Simulation summary

Task: estimate the PBEsol+DMFT result for Ir₇Rh (No. 225).
Answer: electronic heat capacity coefficient 21.040 mJ/(mol K²)

Task: estimate the PBEsol+DMFT result for Co₇Mn (No. 225) (at 6 GPa).
Answer: electronic heat capacity coefficient 86.56 mJ/(mol K²)